formula & space group & case & method & remark & result \\
\hline
MnAu8 & I4/mmm & - & r²SCAN & - & energy of formation -0.10 eV per atom \\
Pd9Zn3B & P-3m1 & - & r²SCAN & - & shear modulus 35 GPa; Young's modulus 98 GPa \\
BaGeOF4 & Pbcm & - & r²SCAN & - & rms displacement along one axis at 0 K (Ba) 0.038 Å; rms displacement along one axis at 0 K (Ge) 0.035 Å; rms displacement along one axis at 0 K (O) 0.055 Å; rms displacement along one axis at 0 K (F) 0.063 Å \\
Si2N2O & Cmc21 & Al on Si's site next to B on Si's site & HSE & - & binding energy (positive if they attract) (Al_Si(0) + B_Si(+1) → Al_Si–B_Si(+1)) 0.39 eV; binding energy (positive if they attract) (Al_Si(0) + B_Si(0) → Al_Si–B_Si(0)) 0.59 eV; binding energy (positive if they attract) (Al_Si(-1) + B_Si(0) → Al_Si–B_Si(-1)) 0.41 eV; binding energy (positive if they attract) (Al_Si(-1) + B_Si(-1) → Al_Si–B_Si(-2)) -0.64 eV \\
LiCaBO3 & Pbca & - & r²SCAN & - & mean electron mass 0.56 electron masses \\
Sn2PbSi & P-6m2 & - & r²SCAN & without LO-TO splitting & top optical phonon 409 cm⁻¹ \\
tetragonal LaSc2In2 & P4/mbm & - & r²SCAN & metallic, and in good metals electrons carry most of the heat & bulk over shear modulus 1.61; longitudinal sound speed 4.34 km/s; transverse sound speed 2.53 km/s; mean sound speed 2.80 km/s; Debye temperature 284 K; minimum lattice thermal conductivity 0.61 W/(m K) \\
hexagonal PdAg6Au & P-6m2 & - & r²SCAN & - & states at the Fermi level 0.24 per eV per atom \\